Simulation summary

Formula	Space group	Method	Result
hexagonal europium(III) oxide	-	SevenNet-0 (machine-learned potential)	unit cell volume 75.09 Å³; number of atoms in the cell 5
ordered Rb0.5Na0.5I	R-3m, rhombohedral	r2SCAN meta-GGA	volume of the conventional unit cell (hexagonal axes, 12 atoms) 498.5 Å³
Rb2K5ZnSn	P-6m2, hexagonal	r2SCAN meta-GGA	cell volume 574.1 Å³; number of atoms in the cell 9
Lu7Zr3Sb7	P4/nmm	r2SCAN+rVV10	conventional cell volume (Z = 2) 879.2 Å³; volume per atom 25.86 Å³
NiPd	P-6m2, hexagonal	revTPSS	unit cell volume 25.55 Å³; number of atoms in the cell 2
Cu2In3Au2	C2/m	PET-MAD-S 1.6 (machine-learned potential)	volume of the unit cell (14 atoms) 257.9 Å³; volume per atom 18.42 Å³
HfZr3O8	Pmm2	PET-MAD-S 1.6 (machine-learned potential)	unit-cell volume 135.1 Å³; number of formula units Z 1; volume per atom 11.26 Å³
fergusonite LaNbO4	C2/c	r2SCAN+rVV10	unit cell volume (24 atoms) 330.5 Å³
Ca2LaYGa4Si4	C2/m, monoclinic	DFT (PBEsol)	conventional cell volume (Z = 2) 497.9 Å³
Ta4Cr3	P6/mmm, hexagonal	AM05	volume of the conventional unit cell 105.2 Å³; number of atoms in the cell 7
zinc blende cadmium selenide	F-43m, cubic	PET-MAD-S 1.6+D3(BJ) (machine-learned potential)	unit cell volume 226.9 Å³; number of formula units Z 4
Pb2HgO2Cl2	C2/m, monoclinic	rev-vdW-DF2	unit cell volume (Z = 2) 307.9 Å³
Ga3P2As	I-4m2, tetragonal	DFT (PBEsol)	unit cell volume 251.1 Å³; number of atoms in the cell 12
Y5GaAl4	P4/mmm, tetragonal	DFT (PBEsol)	cell volume 224.9 Å³; number of formula units Z 1
zinc blende niobium nitride	F-43m, cubic	DFT (PBEsol)	volume of the unit cell 104.6 Å³; number of atoms in the cell 8
LuNi5	P6/mmm, hexagonal	DFT (PBE)	volume of the conventional unit cell (6 atoms) 80.16 Å³; volume per atom 13.36 Å³
CoRuCu10	Cm	DFT (PBEsol)	cell volume V (Z = 2) 275.6 Å³; volume per atom 11.48 Å³
ZnTeO4	P2/c, monoclinic	r2SCAN meta-GGA	conventional cell volume 133.8 Å³; number of atoms in the cell 12; volume per atom 11.15 Å³
Mg4As2O	I4/mmm, tetragonal	r2SCAN meta-GGA	volume of the conventional unit cell 230.3 Å³; number of atoms in the cell 14
ThTiSi	P4/nmm, tetragonal	r2SCAN+rVV10	cell volume V 130.0 Å³; number of formula units Z 2
Ta2NbCN2	Pm, monoclinic	DFT (PBEsol)	conventional cell volume (6 atoms) 68.82 Å³
In3P2Sb	C2221, orthorhombic	PET-OMAD-S (machine-learned potential)	volume of the unit cell (24 atoms) 674.9 Å³
Sc3Rh2Ag3	P-62m, hexagonal	r2SCAN meta-GGA	volume of the conventional unit cell 145.5 Å³; number of atoms in the cell 8; volume per atom 18.19 Å³
TiNbN2	P4/mmm, tetragonal	PET-MAD-S 1.6 (machine-learned potential)	unit cell volume 40.76 Å³; number of formula units Z 1